Compound	Space group	Functional	Computed band gap [eV]
Mg2Ir2Ga3	C2/m	DFT (r2SCAN)	0.00